Task: estimate the MACE-MPA-0 (machine-learned potential) result for LaLuSc$_{2}$Al$_{4}$O$_{12}$ in C2/m, #12.
Answer: unit cell volume 457.8 Å³, number of formula units Z 2 and volume per atom 11.44 Å³

Task: estimate the r²SCAN result for Fe2Co3Si in Cmmm.
Answer: unit cell volume 133.9 Å³ and number of atoms in the cell 12

Task: estimate the r²SCAN result for ThIrBC in P4/nmm, #129.
Answer: unit cell volume 115.2 Å³ and number of atoms in the cell 8

Task: estimate the PBE result for Al$_{4}$Sb$_{3}$As in P$\bar{4}$3m, #215.
Answer: unit cell volume 227.9 Å³, number of formula units Z 1 and volume per atom 28.48 Å³